Calculated properties

VAu6Ni [P4/mmm]
functional: vdW-DF2
unit cell volume: 151.4 Å³
number of formula units Z: 1

C15 Cr2Ta
functional: LDA+SOC
cell volume V: 314.3 Å³
number of atoms in the cell: 24

hexagonal Sn2Fe3Sb [P6/mmm]
functional: GGA-PBE
unit cell volume (Z = 1): 109.6 Å³
volume per atom: 18.27 Å³

hexagonal PbGe [P63mc]
functional: PET-MAD-S 1.6 (machine-learned potential)
volume of the unit cell (Z = 2): 128.9 Å³

orthorhombic RhMnNaSe3 [Cmcm]
functional: r2SCAN meta-GGA
unit cell volume (Z = 4): 498.2 Å³

tetragonal BiCa3BrCl2 [P4/mmm]
functional: r²SCAN+D4
unit cell volume (7 atoms): 218.8 Å³

AgCuZn4 [C2/m]
functional: PET-OMat-S (machine-learned potential)
volume of the conventional unit cell (12 atoms): 175.7 Å³

monoclinic MoW2Nb3 [P2/m]
functional: PET-OMat-S (machine-learned potential)
cell volume (6 atoms): 102.4 Å³
volume per atom: 17.06 Å³

monoclinic HfScYSe5 [C2/m]
functional: r²SCAN+rVV10
unit cell volume (Z = 4): 846.1 Å³

AlBNAs [R3m]
functional: r2SCAN meta-GGA
cell volume (hexagonal axes, Z = 3): 148.7 Å³
volume per atom: 12.39 Å³

Cd3Zn2S5 [Cm]
functional: Stillinger-Weber (force field)
volume of the conventional unit cell: 454.0 Å³
number of formula units Z: 2
volume per atom: 22.70 Å³

monoclinic CuAsTe2 [Cc]
functional: r²SCAN+rVV10
cell volume: 441.8 Å³
number of atoms in the cell: 16

tetragonal Ti3Mg5Li2O5N3F2 [P4/mmm]
functional: r²SCAN+rVV10
unit cell volume (20 atoms): 182.6 Å³

orthorhombic ZnMg2Si [Amm2]
functional: GGA-PBEsol
unit-cell volume: 148.1 Å³
number of atoms in the cell: 8

tetragonal AuK3I2 [I4/mmm]
functional: r²SCAN-L
unit cell volume (12 atoms): 504.0 Å³
volume per atom: 42.00 Å³

tetragonal Ga4Ti2Zr [I4/mmm]
functional: r2SCAN meta-GGA
unit-cell volume: 231.4 Å³
number of atoms in the cell: 14

cubic CsSnCl3 [Pm-3m]
functional: RPBE
unit cell volume (Z = 1): 190.4 Å³

monoclinic Tl2LaAcSe2S2 [P2/m]
functional: GGA-PBEsol
cell volume V: 244.2 Å³
number of atoms in the cell: 8

ruthenium
functional: rev-vdW-DF2
cell volume: 27.44 Å³
number of atoms in the cell: 2

tetragonal HfAl2PbO6 [P4/mmm]
functional: r2SCAN meta-GGA
unit cell volume: 100.9 Å³
number of atoms in the cell: 10
volume per atom: 10.09 Å³

Zn5OSe4 [I-4m2]
functional: MACE-MPA-0+D3(BJ) (machine-learned potential)
unit cell volume (20 atoms): 402.3 Å³
volume per atom: 20.11 Å³

hexagonal Ni2Sc2Cl [P63/mmc]
functional: r2SCAN meta-GGA
unit cell volume (10 atoms): 183.2 Å³

monoclinic Mo3HfN4 [P2/m]
functional: WC
cell volume (Z = 1): 82.61 Å³
volume per atom: 10.33 Å³

cubic Au3AsSe4 [P-43m]
functional: r2SCAN meta-GGA
unit cell volume: 205.3 Å³
number of formula units Z: 1